Computed values

KYZr2Te6 in P-31m was studied in r²SCAN, where its unit-cell volume equals 392.4 Å³, its number of atoms in the cell equals 10 and its volume per atom equals 39.24 Å³.
SrCd3O4 in Pm-3m was studied in PBEsol, where its unit-cell volume equals 110.6 Å³, its number of atoms in the cell equals 8 and its volume per atom equals 13.83 Å³.
Zn3MnS4 in P3m1 was studied in r²SCAN, where its unit-cell volume equals 160.3 Å³ and its number of atoms in the cell equals 8.
KYbSiS4 in P21 was studied in LDA, where its unit-cell volume equals 310.8 Å³ and its number of atoms in the cell equals 14.
Zr(HPO3)2 in P-3m1 was studied in r²SCAN+rVV10, where its unit-cell volume equals 135.5 Å³ and its number of formula units Z equals 1.
Rb3ClBr2 in Immm was studied in PBEsol, where its unit-cell volume equals 460.6 Å³, its number of formula units Z equals 2 and its volume per atom equals 38.38 Å³.
Within PET-OMAD-S (machine-learned potential), CuIn2AsTe2 in I-4m2 is found to have a unit-cell volume (12 atoms) of 351.0 Å³.
RbNa2OCl in P4/mbm was studied in MACE-MPA-0+D3(BJ) (machine-learned potential) (remark: doubtful), where its unit-cell volume (10 atoms) equals 231.4 Å³.
Within PBEsol, Zn4SSe3 in P3m1 is found to have a unit-cell volume of 172.5 Å³, a number of formula units Z of 1 and a volume per atom of 21.56 Å³.
Ni3GaN in Pm-3m was studied in HSE06, where its unit-cell volume (Z = 1) equals 52.25 Å³ and its volume per atom equals 10.45 Å³.
Within r²SCAN+rVV10, C12H6O2Br4 in C2 is found to have a unit-cell volume of 643.7 Å³ and a number of formula units Z of 2.
Lu4SiCCl4 in P2/m was studied in SevenNet-l3i5+D3(BJ) (machine-learned potential), where its unit-cell volume (10 atoms) equals 219.9 Å³.